First-principles data

tetragonal YbClF (P4/nmm, No. 129), 600 K
functional: r2SCAN
κL along a in a single 100 nm grain: 1.4 W/m-K
lattice thermal conductivity along the b axis within a single 100 nm grain: 1.4 W/m-K
intragranular κ_lat along the c axis (grain size 100 nm): 0.67 W/m-K

hexagonal YbCsS2 (P63/mmc, No. 194), 300 K
functional: r²SCAN+rVV10
κL along a in a single 100 nm grain: 4.6 W/m-K
lattice thermal conductivity along the b axis within a single 100 nm grain: 4.6 W/m-K
intragranular κ_lat along the c axis (grain size 100 nm): 1.9 W/m-K

orthorhombic CdGdCsTe3 (Cmcm, No. 63), 300 K
functional: r²SCAN+rVV10
κL along a in a single 100 nm grain: 1.2 W/m-K
lattice thermal conductivity along the b axis within a single 100 nm grain: 0.36 W/m-K
intragranular κ_lat along the c axis (grain size 100 nm): 0.87 W/m-K

orthorhombic InOCl (Pmmn, No. 59), 300 K
functional: r²SCAN+rVV10
κL along a in a single 100 nm grain: 7.1 W/m-K
lattice thermal conductivity along the b axis within a single 100 nm grain: 6.3 W/m-K
intragranular κ_lat along the c axis (grain size 100 nm): 0.54 W/m-K